r2SCAN+rVV10 predicts that CaPdBi2 [Cmcm] has a theoretical band gap with spin-orbit coupling of 0.00 eV.
r2SCAN+rVV10 predicts that the (001) surface of LaSn3S6 [P21/m] (ending in Sn over S) has a surface energy of 0.31 J/m².
derived from VASP (r2SCAN) and from the RPA on formation and cohesion (on r2SCAN's orbitals) gives SrCu3Ru4O12 [Im-3] an excess of the RPA's formation energy over the functional's of 0.12 eV per atom.
PET-OMat-S (machine-learned potential) gives Fe3RuCo2Ni2 [Fmm2] a formation energy of 0.05 eV per atom.
G₀W₀@PBE gives B6P [R-3m] (on the r2SCAN structure) a theoretical least direct gap of 3.50 eV.
DFT (PBEsol) predicts that BaCa3Mg4P4H4 [I4mm] has a volume of 18.0 Å³ per atom.
hybrid DFT (HSE06) predicts that Y substituting for Sr in Sr2TiAlO6 [Fm-3m] (1 in 8) has a density of states within about 0.4 eV of the Fermi level of 0.297 states/eV per atom.
DFT (r2SCAN) gives half-Heusler TiNiPb an electron density of states mass of 2.2 m_e, an effective density of conduction states at 300 K of 8.2e+19 per cm³, a distance to the next conduction band of 0.71 eV, a hole mass of 1.1 m_e, a hole density of states mass of 3.3 m_e and an effective density of valence states at 300 K of 1.5e+20 per cm³.
PBEsol+SOC gives AuNdO2 [R-3m] a density of states within about 0.2 eV of the Fermi level of 1.401 states/eV per atom, a largest spin moment on one atom of 2.705 μB and a largest orbital moment on one atom, in size of 1.529 μB.
DFT (r2SCAN) gives Pt4Ge5 [P21/m] a density of 12.13 g/cm³, an energy above competing phases of 91 meV/atom, a cohesive energy of 5.02 eV/atom and a states at Fermi level of 0.31 per eV per atom.
G₀W₀@HSE06 with spin-orbit coupling gives Rb2PtAs2 [Cmcm] an inversion energy by G0W0 (negative if inverted) of 1.53 eV and a margin of the class by G0W0 of 1.53 eV.
r2SCAN+rVV10 predicts that AgAlS2 [P-4m2] has a bulk modulus of 74 GPa.
r2SCAN+rVV10 predicts that melt-quenched amorphous (ZnO)0.471(Ga2O3)0.176(SnO2)0.353 (remark: a learned potential made the glass) has a density of 5.86 g/cm³.
HSE06+SOC gives rock-salt LuBi a undoped carriers of each sign (300 K) of 6.8e+20 per cm³, a undoped carriers of each sign (600 K) of 6.9e+20 per cm³ and a undoped carriers of each sign (900 K) of 7.1e+20 per cm³.
DFT (r2SCAN) predicts that the (10-1) surface of M'-LuTaO4 [P2/c] (ending in O over LuTaO2) has a filled surface states above valence top of 0.72 eV and a tensile surface stress averaged over directions of 2.4 N/m.
DFT (r2SCAN) gives Ba2Cu3InGe4 [P-4m2] an absorption of a small sphere in water (400 to 700 nm) of 15 μm²/μm³ and an absorption of a small sphere in water (700 to 1350 nm) of 8.5 μm²/μm³.